{"compound": "Ta5CoSi2", "space_group": "I4/mcm", "method": "r²SCAN", "shear modulus G [GPa]": 117, "Young's modulus of elasticity [GPa]": 296}
{"compound": "Ba4Au3Ga", "space_group": "Pmm2", "method": "r²SCAN", "number of 5p electrons per barium atom in filled states": 6.0, "occupied Ba 5p band centre relative to EF [eV]": -14.28, "number of 5d electrons per gold atom in filled states": 9.8, "occupied Au 5d band centre relative to EF [eV]": -4.63, "number of 4s electrons per gallium atom in filled states": 1.7, "occupied Ga 4s band centre relative to EF [eV]": -5.77}